crystal; space group; system; method; remark; result; experiment
Cs3TeO4F; P-43m, No. 215; (111) biaxial strain, ε = +1.5%; rMS-RPBEl; -; "strain energy E_s 0.680 meV atom⁻¹; average in-plane stress (tensile positive) 0.357 GPa"; -
Ba3FeBi2O9; P-3m1; neutral O interstitial, 30-atom cell; HSE12s; -; "net spin magnetization integrated over the cell 8.889 μ_B; largest local magnetic moment (spin contribution) 4.245 μ_B"; -
epsilon-tantalum nitride; P-62m, No. 189; -; r2SCAN with spin–orbit coupling; The undoped crystal's own electrons and holes change the coefficient by 10 μV/K or more up to 10²⁰ per cm³ at 300 K, up to 10²¹ at 600 K and up to 10²¹ at 900 K, and the second set's often at heavier doping and lower temperature too. Those values, of which some even have their sign reversed, hang on the overlap, and on giving electrons and holes the same relaxation time. r2SCAN can close a real gap. HSE06 gives these bands no gap; "number density of carriers of each sign without doping at room temperature 2e+21 per cm³; number density of carriers of each sign without doping at 600 K 2e+21 per cm³; number density of carriers of each sign without doping at 900 K 2e+21 per cm³"; -
TiCuAl; Amm2, No. 38; substitutional Ag on the Cu site (site 2 of 3), 1 of 12 replaced; r²SCAN; -; "a-axis lattice constant 8.097 Å; b-axis lattice constant 5.069 Å; lattice parameter c 8.591 Å; average of the 6 shortest interatomic distances from the doping site 2.570 Å; volumetric strain based on volume per atom 1.303 %"; -
Zr3NiRhPdAl3; P-6, No. 174; -; r²SCAN; -; "λ_ep 0.32; percentage of the electron-phonon coupling constant λ from the three lowest branches 41 %; superconducting transition temperature 0.00 K; anisotropic superconducting transition temperature 0.10 K; phonon-enhanced Sommerfeld coefficient 10 mJ/(K² mol of formula units); D(E_F) including both spins 0.37 per eV per atom"; -
BaPdSnGe2; I4mm, No. 107; -; r²SCAN; metallic, and in good metals electrons carry most of the heat; "ratio of bulk to shear moduli (K/G) 2.15; longitudinal sound velocity v_L 4.00 km/s; shear-wave speed c_s 2.14 km/s; mean sound velocity v_m 2.39 km/s; Debye characteristic temperature 248 K; lower limit of lattice thermal conductivity 0.56 W/m·K"; -
CoSi2; Cmce; -; r²SCAN; -; "ε″ (interband, 0.5 eV) 36; ε″ (interband, 0.75 eV) 31; ε″ (interband, 1 eV) 30; ε″ (interband, 1.25 eV) 17; ε″ (interband, 1.5 eV) 11; ε″ (interband, 2 eV) 9.9"; -
YPtGa2; Cmcm, No. 63; -; r²SCAN; -; mean ε2 over 800–2500 nm (interband only, no Drude term) 22; -
Zn5Se4S; P3m1, No. 156; -; r²SCAN; -; wavenumber of the highest-lying longitudinal polar phonon 330 cm-1; -
stannite Cu2CdSiTe4; I-42m, No. 121; -; r2SCANh; -; "calculated direct band gap 1.32 eV; bandgap calculated with spin–orbit coupling (SOC) 1.13 eV; ρ_calc 5.78 g/cm^3; energy relative to competing phases -4 meV atom⁻¹"; density 5.8811 g/cm³ (tetragonal, calculated from X-ray cell)
C12H6O4S4; P21/c, No. 14; -; r2SCAN+rVV10; -; "convex hull distance ΔE_hull 358 meV atom⁻¹; cohesive energy per atom 5.10 eV per atom; ρ_calc 1.83 g/cm^3"; -
Rb3K2NpO6; C2/m, No. 12; -; HSE; -; calculated electronic band gap 3.3 eV; -
Ba2Zn3; R-3m, No. 166; -; r²SCAN; -; formation energy -0.1 eV per atom; -
ZnNiCr4O8; Cm, No. 8; -; HSE; -; calculated direct band gap 3.90 eV; -
gallium antimonate; P2/c, No. 13; -; r²SCAN; -; electron effective mass m* 0.23 m_e; -
TaCu2Zn3; P4/mmm, No. 123; -; r²SCAN; -; "bare intraband plasma frequency ħω_p 6.27 eV; unscreened plasma energy (minimum over polarisation directions) 5.05 eV; lowest bulk plasmon energy 15.95 eV; −ε_1/ε_2 at 633 nm 0.23; opaque-surface solar absorptance α_sol 36 %; visible light transmittance of a 10 nm film 31 %"; -